HSEsol predicts that zircon-type TmPO$_4$ (remark: 4f levels left out) has a computed lowest direct bandgap of 8.20 eV.
DFT (r2SCAN) predicts that Sr$_2$Cu$_6$Zn$_3$ (R$\bar{3}$c, No. 167) has an average volume per atom of 17.1 Å³ per atom.
SCAN+rVV10 gives RhNi$_2$Pt$_2$ (C2/m, No. 12) (remark: doubtful: it includes the strain energy of another functional's geometry) a formation energy of -0.10 eV/atom.
DFT (r2SCAN) predicts that Ba$_3$CaPa$_2$N$_6$ (C2/m, No. 12) has an electron band mass of 0.48 m_e.